First-principles data

At the PET-OMat-S (machine-learned potential) level, trigonal CoAgRb₂Cl₆ in P3̄m1, trigonal shows a lowest Γ-point phonon frequency excluding acoustic modes (imaginary reported as negative) of 28.45 cm^-1.
At the DFT (r2SCAN) level, tetragonal BiMgRb in P4/nmm, tetragonal (-1.5% biaxial strain in the (110) plane) shows a lowest Γ-point phonon frequency excluding acoustic modes (imaginary reported as negative) of 53.63 cm^-1.
According to r²SCAN+D3(BJ)-ATM, orthorhombic Cs₃FrBr₄ in Cmmm, orthorhombic (-2.25% biaxial strain in the (010) plane, other dimensions held) has a lowest Γ-point phonon frequency excluding acoustic modes (imaginary reported as negative) of 18.92 cm^-1, a mean high-frequency relative permittivity of 2.561 and a directionally averaged long-wavelength refractive index of 1.600.
At the DFT (PBEsol) level, monoclinic Al₄Se₃Po₂ in C2/m, monoclinic shows a lowest Γ-point phonon frequency excluding acoustic modes (imaginary reported as negative) of 23.23 cm^-1.
At the DFT (r2SCAN) level, rhombohedral Ni₃PtSr₂ in R3̄m, rhombohedral shows a lowest Γ-point phonon frequency excluding acoustic modes (imaginary reported as negative) of 82.44 cm^-1.
At the PET-MAD-S 1.6 (machine-learned potential) level, rhombohedral TlNaI₂ in R3m, rhombohedral shows a lowest Γ-point phonon frequency excluding acoustic modes (imaginary reported as negative) of 43.31 cm^-1.
According to PET-OMat-S (machine-learned potential), tetragonal Rh₈Nb in I4/mmm, tetragonal has a lowest Γ-point phonon frequency excluding acoustic modes (imaginary reported as negative) of 128.6 cm^-1.
At the DFT (PBEsol) level, hexagonal Al₂Cu₄HfSr in P6̄m2, hexagonal shows a lowest Γ-point phonon frequency excluding acoustic modes (imaginary reported as negative) of 77.48 cm^-1, an ab-plane electron-phonon resistivity at room temperature of 18.62 μΩ cm, a phonon-limited resistivity along the c axis at room temperature of 105.6 μΩ cm, an e-ph coupling constant of 0.326 and an electronic mean free path at room temperature of 6.871 nm.